With PET-MAD, anharmonic (SCPH), at 300 K, on a structure that the potential relaxed and DFT didn't, we obtain for triclinic Cs₃(P₂O₂F₁₀)(PF₆) (P-1, triclinic) (temperature: 300) a SCPH vibrational entropy S_vib at 300 K (MLIP) of 586 J/(mol K).